First-principles data

Within r²SCAN, tetragonal Cu5Al4 (I4/mmm, no. 139) is found to have a K_0 of 133 GPa. rhombohedral Hf3Ru4In (R-3m, no. 166) was studied in r²SCAN, where its K_0 equals 205 GPa. Within r²SCAN, ZrZnIn (Cmmm) is found to have a K_0 of 99 GPa. Within MACE-MPA-0 (machine-learned potential), MgMn4S3Se2 (R3m) (on the lattice of MgCd4S3Se2) is found to have a K_0 of 35 GPa.